First-principles data

HfTiPd2Ge4 (space group P4mm) by PBEsol → conventional cell volume 128.1 Å³, number of formula units Z 1
TlAgCd2Te4 (space group Pmn21) by r2SCAN+rVV10 → volume of the unit cell 553.8 Å³, number of atoms in the cell 16
KCaBiCl6 (space group P-31c) by HSE06 → unit-cell volume (Z = 2) 603.0 Å³
ordered Cs0.5K1.5Te (space group P-4m2) by PBEsol → volume of the conventional unit cell (6 atoms) 286.2 Å³
RbAgCaH4 (space group I4mm) by PBEsol → cell volume V 249.1 Å³, number of formula units Z 2
Ag2NiSn (space group P3m1) by PET-OMat-S (machine-learned potential) → unit cell volume 72.29 Å³, number of atoms in the cell 4
HfZnAl (space group Imma) by r²SCAN → unit cell volume (12 atoms) 197.9 Å³
Sr23Ca8HoO32 (space group P4/mmm) by r2SCAN0 → conventional cell volume (64 atoms) 1026 Å³
Ti2SiGe (space group Pmmm) by PBEsol → cell volume 59.40 Å³, number of atoms in the cell 4
NiCuIn2 (space group P-6m2) by BEEF-vdW → conventional cell volume 72.22 Å³, number of atoms in the cell 4
LuNbSe4 (space group C2/c) by r2SCAN+SOC → unit cell volume (Z = 4) 580.0 Å³, volume per atom 24.17 Å³
MgSiAsP (space group I212121) by r2SCAN+rVV10 → conventional cell volume (16 atoms) 350.6 Å³
C20H10ClN5OS (space group P-1) by r2SCAN+rVV10 → conventional cell volume (76 atoms) 834.5 Å³
SrCaZnWO6 (space group Pc) by vdW-DF-C09 → unit cell volume 241.1 Å³, number of atoms in the cell 20
Co2NiSi6 (space group Immm) by MACE-MPA-0 (machine-learned potential) → unit cell volume (18 atoms) 235.3 Å³, volume per atom 13.07 Å³
LiCoAs (space group Pnma) by r²SCAN → cell volume 162.2 Å³, number of atoms in the cell 12, volume per atom 13.52 Å³
La2YAl3O9 (space group P-3m1) by MACE-MPA-0 (machine-learned potential) → cell volume 162.5 Å³, number of atoms in the cell 15
alpha-Sn (space group Fd-3m) by PET-OMat-S (machine-learned potential) → cell volume V (8 atoms) 294.6 Å³
InNaS (space group P4/mmm) by LDA → unit cell volume 75.99 Å³, number of atoms in the cell 3, volume per atom 25.33 Å³
NOCl (space group Pnma) by r2SCAN+D4 → volume of the conventional unit cell 242.5 Å³, number of formula units Z 4, volume per atom 20.21 Å³
Fe3VO6 (space group Pna21) by r2SCAN+U → volume of the unit cell 429.2 Å³, number of atoms in the cell 40
Ni4AgCuSn2 (space group P4/mmm) by PBE → unit cell volume (Z = 1) 115.9 Å³
VRe2O9 (space group Cmc21) by r2SCAN+rVV10 → unit cell volume (48 atoms) 712.3 Å³, volume per atom 14.84 Å³
Au2Ag2Ga (space group C2/c) by HSE06 → conventional cell volume 345.7 Å³, number of atoms in the cell 20
ordered In0.75Al0.25N (space group Cm) by r²SCAN → conventional cell volume (16 atoms) 226.7 Å³
Hf4O3N2 (space group C2/m) by r²SCAN → unit-cell volume (18 atoms) 217.1 Å³
Rb2MgSiS4 (space group I-42m) by PET-OMAD-S (machine-learned potential) → unit cell volume 395.1 Å³, number of atoms in the cell 16
Rb6OBr4 (space group R-3c) by PET-MAD-S 1.6 (machine-learned potential) → conventional cell volume (hexagonal axes, 66 atoms) 2465 Å³
HfV6Ge6 (space group P6/mmm) by PBEsol → unit cell volume 189.0 Å³, number of atoms in the cell 13
PaGeAs (space group P4/nmm) by r²SCAN → cell volume 130.9 Å³, number of formula units Z 2
YSc4InN6 (space group Pm) by PBEsol → unit-cell volume 143.0 Å³, number of atoms in the cell 12
Hf2S3Se (space group P3m1) by r2SCAN+rVV10 → unit cell volume 138.4 Å³, number of formula units Z 1, volume per atom 23.06 Å³